DFT results

Q: What does DFT-PBEsol give for AgAl5 intermetallic [P2/m, no. 10]?
A: The minimum optical phonon frequency ω_min at the Γ point (imaginary modes negative) is 75.75 cm^-1, the electron-phonon coupling constant λ is 0.471 and the electron mean free path λ (300 K) is 13.06 nm.

Q: What does DFT-PBEsol give for Ti2Pt2GeSi [P-4m2] (+4.5% shear strain between [001] and [110])?
A: The minimum optical phonon frequency ω_min at the Γ point (imaginary modes negative) is 111.6 cm^-1, the mean phonon thermal conductivity κ_ph at a temperature of 300 K is 23.96 W/mK, the lattice thermal conductivity κ_⊥ (normal to c) at 300 K is 24.25 W/mK, the c-axis lattice thermal conductivity at 300 K is 23.36 W/mK and the Tr(κ_L)/3 at 300 K with zero isotopic mass variance is 24.60 W/mK.

Task: estimate the DFT-PBE result for W3Ta intermetallic [P2/m, no. 10].
Answer: minimum optical phonon frequency ω_min at the Γ point (imaginary modes negative) 143.2 cm^-1

Task: estimate the DFT-PBEsol result for moissanite-6H (silicon carbide) (+2.4% biaxial strain parallel to (11-20)).
Answer: minimum optical phonon frequency ω_min at the Γ point (imaginary modes negative) 136.7 cm^-1, mean phonon thermal conductivity κ_ph at a temperature of 300 K 262.1 W/mK, lattice thermal conductivity κ_⊥ (normal to c) at 300 K 301.3 W/mK, c-axis lattice thermal conductivity at 300 K 183.8 W/mK and Tr(κ_L)/3 at 300 K with zero isotopic mass variance 289.7 W/mK
Experimentally, SiC (6H, P63mc) has a thermal conductivity of 490 W/(m K) (single crystal, in the basal plane, 300 K, n-type, N impurity 1e17 per cm3, longitudinal heat flow). Experimentally, unstrained SiC (6H, P63mc) has a thermal conductivity of 5 W/(cm K) and a thermal conductivity of 273 W/(m K) (single crystal, along c, 300 K, semi-insulating).

Task: estimate the PET-MAD-S 1.6 (machine-learned potential) result for hexagonal diamond silicon.
Answer: minimum optical phonon frequency ω_min at the Γ point (imaginary modes negative) 119.6 cm^-1, mean phonon thermal conductivity κ_ph at a temperature of 300 K 130.5 W/mK, lattice thermal conductivity κ_⊥ (normal to c) at 300 K 130.6 W/mK, c-axis lattice thermal conductivity at 300 K 130.1 W/mK and Tr(κ_L)/3 at 300 K with zero isotopic mass variance 140.0 W/mK
As measured, Si (Fd-3m) has a thermal conductivity of 150 W/(m K) (bulk). As measured, Si (diamond cubic, Fd-3m) has a thermal conductivity of 150 W/(m K) (300 K). As measured, Si (diamond, Fd-3m) has a thermal conductivity of 1.5 W/(cm K).

Q: What does DFT-PBEsol give for calcite-type aluminum orthoborate?
A: The minimum optical phonon frequency ω_min at the Γ point (imaginary modes negative) is 314.1 cm^-1, the mean phonon thermal conductivity κ_ph at a temperature of 300 K is 42.19 W/mK, the lattice thermal conductivity κ_⊥ (normal to c) at 300 K is 42.99 W/mK, the c-axis lattice thermal conductivity at 300 K is 40.58 W/mK and the Tr(κ_L)/3 at 300 K with zero isotopic mass variance is 42.78 W/mK.

Q: What does SevenNet-0 (machine-learned potential) give for titanium vanadium chromium nitride (TiVCrN3) [P3m1, no. 156] (remark: doubtful: it relaxed to a cell whose proportions differ from the given one's by over 8%)?
A: The minimum optical phonon frequency ω_min at the Γ point (imaginary modes negative) is -32.18 cm^-1.

Q: What does PBE+D3(BJ) give for sodium germanide (NaGe3) [Pm-3m, no. 221]?
A: The minimum optical phonon frequency ω_min at the Γ point (imaginary modes negative) is -59.88 cm^-1.

Q: What does rigid-ion Morse (force field) give for ordered BaZr0.5Ti0.5O3 [Fm-3m, no. 225] (+2% biaxial strain parallel to (001))?
A: The minimum optical phonon frequency ω_min at the Γ point (imaginary modes negative) is 114.4 cm^-1.

Task: estimate the DFT-r2SCAN result for WMoCSi [P3m1, no. 156].
Answer: minimum optical phonon frequency ω_min at the Γ point (imaginary modes negative) 168.7 cm^-1, basal-plane ρ_e-ph at 300 K 31.73 micro-ohm cm, c-axis resistivity due to electron-phonon scattering at 300 K 14.95 micro-ohm cm, electron-phonon coupling constant λ 0.339 and electron mean free path λ (300 K) 7.383 nm

Task: estimate the revPBE+D3(BJ) result for wurtzite aluminum arsenide [P6_3mc, no. 186] (under biaxial strain of +3% in the (0001) plane, other dimensions fixed).
Answer: minimum optical phonon frequency ω_min at the Γ point (imaginary modes negative) 71.36 cm^-1

Task: estimate the GFN1-xTB (tight binding) result for Ge3C [P-4m2, no. 115].
Answer: minimum optical phonon frequency ω_min at the Γ point (imaginary modes negative) 78.87 cm^-1